## Gd<sub>4</sub>Na<sub>5</sub>Si<sub>4</sub>O<sub>16</sub>F (space group I-4), 155Gd nuclear gamma resonance (NGR) spectrum
r²SCAN results
gadolinium isomer shift δ<sub>IS</sub> (rel. to source in SmPd<sub>3</sub> matrix): 0.56 mm/s
Gd quadrupole coupling constant: -5.57 mm/s
main component V<sub>zz</sub> of the EFG tensor at Gd: -12.7 ×10²¹ V/m²
asymmetry parameter of the electric field gradient at Gd: 0.47

## SnGd<sub>2</sub>H<sub>2</sub> (space group I4/mmm), 155Gd nuclear gamma resonance (NGR) spectrum
r²SCAN results
gadolinium isomer shift δ<sub>IS</sub> (rel. to source in SmPd<sub>3</sub> matrix): 0.52 mm/s
Gd quadrupole coupling constant: 2.64 mm/s
main component V<sub>zz</sub> of the EFG tensor at Gd: 5.99 ×10²¹ V/m²
asymmetry parameter of the electric field gradient at Gd: 0.01

## Zr<sub>2</sub>Gd<sub>2</sub>O<sub>7</sub> (space group C2/m), 155Gd nuclear gamma resonance (NGR) spectrum
r²SCAN results
gadolinium isomer shift δ<sub>IS</sub> (rel. to source in SmPd<sub>3</sub> matrix): 0.52 mm/s
Gd quadrupole coupling constant: -6.46 mm/s
main component V<sub>zz</sub> of the EFG tensor at Gd: -14.7 ×10²¹ V/m²
asymmetry parameter of the electric field gradient at Gd: 0.34

## Gd1 Ge2 Pt2 (space group No. 129), 155Gd Mössbauer parameters
r²SCAN results
gadolinium isomer shift δ<sub>IS</sub> (rel. to source in SmPd<sub>3</sub> matrix): 0.69 mm/s
Gd quadrupole coupling constant: 1.54 mm/s
main component V<sub>zz</sub> of the EFG tensor at Gd: 3.50 ×10²¹ V/m²
asymmetry parameter of the electric field gradient at Gd: 0.25